Computed values

Within DFT-r2SCAN, BaCuN (space group Pnma) (no spin) is found to have an enthalpy of formation of -0.49 eV/atom.
Nb4SiC3 (space group P63/mmc) was studied in DFT-r2SCAN, where its enthalpy of formation equals -0.61 eV/atom.
A hydrogen atom occupying an oxygen site in a-O-Zn-Sn (20 at.% Zn and 20 at.% Sn, balance O) (mean over sites) was studied in DFT-r2SCAN (remark: the same calculation in HSE06 failed its lab check; a learned potential made the glass; only 2 of 6 sites gave a value), where its charge-state transition level (+1/0) referenced to the VBM equals 2.07 eV and its charge-state transition level (0/-1) referenced to the VBM equals 1.27 eV.
YScIn2 (space group Pmmm) was studied in DFT-r2SCAN, where its Y-site V_zz equals -2.01 ×10²¹ V/m², its yttrium electric field gradient (EFG) asymmetry parameter equals 0.05, its Sc-site V_zz equals -0.88 ×10²¹ V/m², its scandium electric field gradient (EFG) asymmetry parameter equals 0.77, its Sc NQCC (absolute value) equals 4.66 MHz and its position of the highest-frequency peak in the scandium NQR spectrum equals 0.936 MHz.
Within r2SCAN+rVV10, BaHgSiSe4 (space group Ama2) is found to have a formation energy relative to the convex hull of 0.0 meV/atom, a crystal binding energy relative to isolated atoms of 3.70 eV/atom, a density of 5.53 g/cc and a formation energy E_f calculated with spin–orbit coupling (SOC) of -1.048 eV/atom.
BaSr2Sn6 (space group P6/mmm) was studied in DFT-r2SCAN, where its mean Bader basin volume V_Bader of Ba equals 29.7 Å3, its mean Bader basin volume V_Bader of Sr equals 22.6 Å3 and its mean Bader basin volume V_Bader of Sn equals 38.7 Å3.
Within DFT-r2SCAN, FePt4ZnGa2 (space group P4/mmm) is found to have a net magnetic moment μ of 0.00 Bohr magnetons per atom.
C8H7FO3 (space group C2) was studied in r2SCAN+rVV10, where its calculated direct-gap volume deformation potential a_V equals 2.73 eV and its bulk modulus (K) equals 15.9 GPa.
SiAsS (space group P-1) was studied in r2SCAN + SOC, where its thermoelectric power of the undoped crystal at 900 K equals -209 μV/K.
Within r2SCAN+rVV10, the (110) surface of NaEu(C2O4)(SO3)·3H2O (space group P-1) (ending in O (out of OH2) over H, OS, O, 2 H (out of OH2) and H) is found to have a direction-averaged surface stress (tensile positive) of -0.3 N/m.
Within DFT-r2SCAN, Mg3Pd2Ga (space group Fd-3m) is found to have a NN Pd–Ga separation of 2.60 Å and a NN Mg–Pd separation of 2.73 Å.
Within DFT-r2SCAN, FePt3O8 (space group P63mc) (at 600 K) is found to have a third-order anharmonic force in classically sampled thermal configurations as a percent of the harmonic force of 18, a four-phonon share of heat-carrying phonon scattering in per cent of 5 and a coherence contribution to lattice thermal conductivity in percent of 5.
perovskite-type CeRh3B was studied in DFT-r2SCAN, where its ħω_p equals 1.99 eV, its root-mean-square Fermi velocity equals 1.60 ×10⁵ m/s, its product of electrical resistivity ρ and carrier mean free path λ equals 36.9 ×10⁻¹⁶ Ω m² and its current spin polarization equals -29 %.
Within DFT-HSE06, MnSb3(PO4)4 (space group Pm) is found to have a calculated bandgap energy of 0.00 eV.
Within r2SCAN+rVV10, Li2YCl5 (space group Cmcm) is found to have an electron effective mass of 2.00 mₑ.
The 119Sn Mössbauer effect in Ca2MgSn8 (space group P4/mmm) was studied in DFT-r2SCAN, where its mean IS (vs. CaSnO3 or SnO2) equals 2.58 mm/s.
rhombohedral InF3(0001)/rhombohedral RhF3(0001) was studied in r2SCAN+rVV10, where its work of separation equals 2.40 J/m^2, its smallest cross-interface atomic separation equals 1.98 Å and its interface dipole equals -0.10 eV.
KBa2NpO5 (space group Immm) was studied in r2SCAN+U, where its largest magnetic moment from the spin density integrated over an atomic sphere equals 1.84 Bohr magnetons.
Within DFT-r2SCAN, Sr3Ag4In2 (space group C2/m) is found to have a C44 of 11.8 GPa, a C55 of 16.3 GPa, a C66 of 13.6 GPa, a C15 of -3.2 GPa, a C25 of -8.6 GPa and a C35 of -6.7 GPa.
Hf2SnS2Se4 (space group P3m1) (at 3 GPa) was studied in HSE06+D3, where its calculated minimum direct band gap equals 1.960 eV and its directionally averaged hole effective mass (harmonic mean) equals 0.279 mₑ.
Zn5O4 (space group Cm) was studied in DFT-r2SCAN, where its atomic volume equals 12.3 Å^3/atom.
Within r2SCAN+U+rVV10, Nb2VO7 (space group Pnna) is found to have an enthalpy of formation of -2.77 eV/atom.
Within r2SCAN+rVV10, BaSr2SiO (space group P4/mmm) is found to have an opaque-surface solar absorptance α_sol of 64 %, a daylight transmittance of a 10 nm film of 40 %, a hyperbolic window width of 0.00 eV and a ⟨ε_2^inter⟩ (800–2500 nm) of 8.8.
Within r2SCAN+rVV10, MgZn2Br6·6H2O (space group Immm) is found to have a shear modulus G of 3.1 GPa, an E of 8.9 GPa, a Poisson ratio of 0.42, a density of 3.02 g/cc, a bulk modulus (K) of 18.3 GPa and a universal anisotropy index A^U of 5.1.